Calculated properties

r2SCAN+rVV10 predicts that C8H16Ba2O14 (P-1, #2) has a hole mass (at 2° from [101]) of 2.4 m_e and a hole mass (at 22° from [10−1]) of 5.9 m_e.